Calculated properties

Crystal; Symmetry; System; Method; Remark; Result
Au2Er2In; #127; -; r2SCAN; -; "single-crystal elastic constant C11 137 GPa; single-crystal elastic constant C12 77.3 GPa; single-crystal elastic constant C13 76.4 GPa; single-crystal elastic constant C33 120 GPa; single-crystal elastic constant C44 50.2 GPa; single-crystal elastic constant C66 44.1 GPa"
C30H22N6; #2; -; r2SCAN+rVV10; -; "distance between the nearest carbon and hydrogen atoms 1.08 angstrom; distance between the nearest carbon and nitrogen atoms 1.17 angstrom; closest C–C contact distance 1.38 angstrom"
Co2GeMg; #225; -; r2SCAN; -; "interband contribution to ε2 at 3 eV 8.4; interband contribution to ε2 at 5 eV 9.6"
S6SnZr2; #164; biaxially strained by -1.2% in the (0001) plane; HSE06+D3; -; "calculated smallest direct gap 2.405 eV; hole eff. mass (directional harmonic avg.) 0.404 m_0; energy relative to the unstrained structure 3.613 meV/atom; average in-plane normal stress (+ tensile, − compressive) -2.033 GPa"
Ca3In4Al2; C2/m; -; r2SCAN; -; "Re(ε) at 633 nm -0.97; optical dielectric constant (imaginary part, 633 nm) 24"
Cd3Sn3Th2; #47; -; r2SCAN; -; DOS at EF 0.56 per eV per atom
YInTe2; R-3m; -; HSE06, of the electrons alone, at long wavelengths; -; "refractive index (RI) 3.079; n_max − n_min 0.219"
SSe3Sn2; #31; -; HSEsol; -; "calculated smallest direct gap 1.381 eV; hole eff. mass (directional harmonic avg.) 0.458 m_0"
N4TaTi3; #221; for T = 600 K; r2SCAN; "metallic, and in good metals electrons carry most of the heat; by r2SCAN, their part is 31 W/(m K) at 300 K; the lattice part leaves out scattering by electrons, so may be too high"; "lattice thermal conductivity (kL) 11 W m-1 K-1; isotopically pure lattice thermal conductivity 11 W m-1 K-1; lattice thermal conductivity including grain-boundary scattering (100 nm grains) 6.9 W m-1 K-1; phononic thermal diffusivity 2.8 mm²/s; ρc_v 3.91 MJ/(m³ K); heat-capacity-weighted relative anharmonic linewidth (% of phonon frequency) 2.0"
Hf3AuCN; P-3m1; -; r2SCAN; -; density of states at the Fermi level with spin-orbit coupling 0.28 per eV per atom
AgNb2F12; P-1; -; r2SCAN+rVV10; -; incompressibility 21 GPa
C8H10I2; #15; -; r2SCAN+rVV10; -; "hole effective mass at 11° from [101] 2.9 m_0; b-axis hole effective mass 3.0 m_0; hole effective mass at 2° from [10−1] 14 m_0"